Calculated properties

r2SCAN+rVV10 with HSE06 band edges gives Pm on Hg's site in HgCdSeS [R3m] (in the growth that favours it most) a formation energy (charge +1, Fermi level at VBM) of 0.76 eV and a formation energy (charge 0, Fermi level at VBM) of 1.45 eV.

r2SCAN with HSE06 band edges predicts that the point defect Sb$_\text{Ge}$ in BaCu$_{2}$GeS$_{4}$ [P3$_{1}$21, No. 152] (in the growth environment that most promotes this defect) has a formation energy (charge +1, Fermi level at VBM) of 0.02 eV, a formation energy (charge 0, Fermi level at VBM) of 1.20 eV and a formation energy (charge -1, Fermi level at VBM) of 2.72 eV.

r2SCAN with HSE06 band edges predicts that the point defect F$_\text{O}$ in AlGeO$_{3}$ [P$\bar{3}$1m, No. 162] (in the growth environment that most promotes this defect) (remark: further charges may be stable) has a formation energy (charge +1, Fermi level at VBM) of -1.08 eV, a formation energy (charge 0, Fermi level at VBM) of 2.23 eV and a formation energy (charge -1, Fermi level at VBM) of 5.52 eV.

r2SCAN+rVV10 with HSE06 band edges predicts that N on Te's site in Cu2MgSiTe3S [Cm] (site 4b at 0.13 0.24 0.74, in the growth that favours it most) (remark: further charges may be stable) has a formation energy (charge 0, Fermi level at VBM) of 3.20 eV and a formation energy (charge -1, Fermi level at VBM) of 3.41 eV.

r2SCAN+rVV10 with HSE06 band edges predicts that interstitial Se in Cd8Te7Se [F-43m] (in the growth that favours it most) has a formation energy (charge +2, Fermi level at VBM) of 1.50 eV, a formation energy (charge 0, Fermi level at VBM) of 1.48 eV, a formation energy (charge -1, Fermi level at VBM) of 3.84 eV and a formation energy (charge -2, Fermi level at VBM) of 5.11 eV.

r2SCAN with HSE06 band edges gives the point defect Sn$_\text{i}$ in Ca$_{6}$SnO$_{8}$ [Fm$\bar{3}$m, No. 225] (in the growth environment that most promotes this defect) a formation energy (charge +3, Fermi level at VBM) of -6.23 eV, a formation energy (charge +2, Fermi level at VBM) of -4.45 eV, a formation energy (charge +1, Fermi level at VBM) of -0.20 eV, a formation energy (charge 0, Fermi level at VBM) of 3.66 eV and a formation energy (charge -1, Fermi level at VBM) of 8.47 eV.

r2SCAN+rVV10 with HSE06 band edges gives the point defect Al$_\text{Mg}$ in SrCaMgSbAs [Cmc2$_{1}$, No. 36] (in the growth environment that most promotes this defect) a formation energy (charge +1, Fermi level at VBM) of -0.34 eV and a formation energy (charge 0, Fermi level at VBM) of 1.20 eV.

r2SCAN with HSE06 band edges predicts that Sn on Ta's site in Ta3N5 [Cmcm] (site 8f at 0 0.13 0.56, in equilibrium with the phases into which the crystal would decompose) has a formation energy (charge +3, Fermi level at VBM) of 2.96 eV, a formation energy (charge +2, Fermi level at VBM) of 3.74 eV and a formation energy (charge -1, Fermi level at VBM) of 4.70 eV.

r2SCAN with HSE06 band edges predicts that the point defect O$_\text{i}$ in Sr$_{2}$GeO$_{4}$ [Pna2$_{1}$, No. 33] (in the growth environment that most promotes this defect) (remark: further charges may be stable) has a formation energy (charge +1, Fermi level at VBM) of 1.07 eV, a formation energy (charge 0, Fermi level at VBM) of 2.05 eV, a formation energy (charge -1, Fermi level at VBM) of 4.50 eV and a formation energy (charge -2, Fermi level at VBM) of 6.92 eV.

r2SCAN with HSE06 band edges gives the point defect Al$_\text{N}$ in Ca$_{3}$AlN$_{3}$ [P2$_{1}$/c, No. 14] (site 4e, (x, y, z) = (0.34, 0.07, 0.68), μ limit with the lowest defect E$_{form}$) a formation energy (charge +4, Fermi level at VBM) of -1.23 eV, a formation energy (charge +3, Fermi level at VBM) of 0.33 eV, a formation energy (charge +2, Fermi level at VBM) of 2.59 eV, a formation energy (charge +1, Fermi level at VBM) of 4.76 eV, a formation energy (charge -1, Fermi level at VBM) of 9.60 eV and a formation energy (charge -2, Fermi level at VBM) of 12.54 eV.

r2SCAN with HSE06 band edges gives the point defect V$_\text{Sn}$ in CaSnO$_{3}$ [Pnma, No. 62] (in the growth environment that most promotes this defect) a formation energy (charge +4, Fermi level at VBM) of 1.33 eV, a formation energy (charge +3, Fermi level at VBM) of 2.65 eV, a formation energy (charge 0, Fermi level at VBM) of 7.09 eV, a formation energy (charge -3, Fermi level at VBM) of 13.30 eV and a formation energy (charge -4, Fermi level at VBM) of 15.81 eV.

r2SCAN with HSE06 band edges predicts that Li on Mg's site in Mg2CdO3 [P-3m1] (in the growth that favours it most) (remark: further charges may be stable) has a formation energy (charge +1, Fermi level at VBM) of 2.08 eV, a formation energy (charge 0, Fermi level at VBM) of 1.30 eV and a formation energy (charge -1, Fermi level at VBM) of 2.32 eV.

r2SCAN with HSE06 band edges predicts that the point defect Pr$_\text{Mg}$ in zinc-blende MgS (in the growth environment that most promotes this defect) (remark: further charges may be stable) has a formation energy (charge +1, Fermi level at VBM) of -1.64 eV, a formation energy (charge 0, Fermi level at VBM) of 1.94 eV and a formation energy (charge -1, Fermi level at VBM) of 7.16 eV.

r2SCAN with HSE06 band edges gives the point defect H$_\text{i}$ in Sc$_{2}$Se$_{3}$ [Fddd, No. 70] (in the growth environment that most promotes this defect) a formation energy (charge +1, Fermi level at VBM) of 0.69 eV and a formation energy (charge -1, Fermi level at VBM) of 3.07 eV.

r2SCAN with HSE06 band edges gives the point defect Mg$_\text{Ga}$ in ordered In$_{0.125}$Ga$_{0.875}$As [F$\bar{4}$3m, No. 216] (Wyckoff position 4b at (0.5, 0.5, 0.5), most favourable chemical potential limit for the defect) a formation energy (charge 0, Fermi level at VBM) of 0.83 eV and a formation energy (charge -1, Fermi level at VBM) of 0.86 eV.

r2SCAN with HSE06 band edges predicts that the point defect O$_\text{Sb}$ in half-Heusler ScPtSb [F$\bar{4}$3m, No. 216] (in the growth environment that most promotes this defect) has a formation energy (charge 0, Fermi level at VBM) of 5.06 eV, a formation energy (charge -1, Fermi level at VBM) of 5.08 eV, a formation energy (charge -2, Fermi level at VBM) of 5.49 eV and a formation energy (charge -3, Fermi level at VBM) of 6.13 eV.

r2SCAN with HSE06 band edges gives interstitial O in Li7TaO6 [R3] (in the growth that favours it most) a formation energy (charge 0, Fermi level at VBM) of 2.08 eV, a formation energy (charge -1, Fermi level at VBM) of 5.24 eV and a formation energy (charge -2, Fermi level at VBM) of 8.59 eV.

r2SCAN+rVV10 with HSE06 band edges gives the point defect Si$_\text{Te}$ in Cu$_{2}$SiTe$_{3}$ [Cc, No. 9] (4a site (0.38, 0.08, 0.13), most favorable growth conditions for the defect) (remark: further charges may be stable) a formation energy (charge 0, Fermi level at VBM) of 1.62 eV, a formation energy (charge -1, Fermi level at VBM) of 1.65 eV and a formation energy (charge -2, Fermi level at VBM) of 1.76 eV.

r2SCAN with HSE06 band edges gives the point defect Se$_\text{P}$ in Ag$_{3}$Sn$_{2}$Si$_{3}$P$_{6}$ [I$\bar{4}$3m, No. 217] (in the growth environment that most promotes this defect) a formation energy (charge +1, Fermi level at VBM) of 0.99 eV and a formation energy (charge -1, Fermi level at VBM) of 1.76 eV.

r2SCAN with HSE06 band edges gives interstitial H in NaBS2O8 [P2/c] (in the growth that favours it most) a formation energy (charge +1, Fermi level at VBM) of -2.03 eV, a formation energy (charge 0, Fermi level at VBM) of 2.94 eV and a formation energy (charge -1, Fermi level at VBM) of 7.41 eV.

r2SCAN with HSE06 band edges predicts that the point defect La$_\text{Sr}$ in rock-salt SrO (in the growth environment that most promotes this defect) (remark: further charges may be stable) has a formation energy (charge +1, Fermi level at VBM) of -4.04 eV and a formation energy (charge 0, Fermi level at VBM) of 0.73 eV.

r2SCAN with HSE06 band edges predicts that interstitial O in Ag2VO2(AsO4) [P-1] (in the growth that favours it most) has a formation energy (charge -1, Fermi level at VBM) of 3.94 eV and a formation energy (charge -2, Fermi level at VBM) of 5.77 eV.

r2SCAN+rVV10 with HSE06 band edges predicts that the point defect Al$_\text{Si}$ in CdSiSb$_{2}$ [I$\bar{4}$2d, No. 122] (in the growth environment that most promotes this defect) has a formation energy (charge 0, Fermi level at VBM) of 0.19 eV and a formation energy (charge -1, Fermi level at VBM) of 0.21 eV.

r2SCAN with HSE06 band edges predicts that the point defect Si$_\text{Se}$ in olivine-type Mg$_{2}$SiSe$_{4}$ (Wyckoff position 8d at (0.17, 0.52, 0.25), chemical potential limit that minimizes the defect formation energy) (remark: further charges may be stable) has a formation energy (charge -2, Fermi level at VBM) of 7.71 eV.